{"compound": "CuFe3Pt12", "space_group": "P4/mmm", "method": "r2SCAN meta-GGA", "ΔE_hull [meV/atom]": 3, "crystal binding energy relative to isolated atoms [eV atom⁻¹]": 5.64, "density of states at the Fermi energy [per eV per atom]": 0.71, "bare Sommerfeld coefficient [mJ/(mol K²)]": 26.7, "ρ [g cm⁻³]": 18.26, "formation energy with SOC [eV atom⁻¹]": -0.240}
{"compound": "Cu2IrMg3Y3", "space_group": "P-62m", "method": "r2SCAN meta-GGA", "ΔE_hull [meV/atom]": 31, "crystal binding energy relative to isolated atoms [eV atom⁻¹]": 3.94, "density of states at the Fermi energy [per eV per atom]": 0.90, "bare Sommerfeld coefficient [mJ/(mol K²)]": 19.17, "ρ [g cm⁻³]": 5.71, "formation energy with SOC [eV atom⁻¹]": -0.340}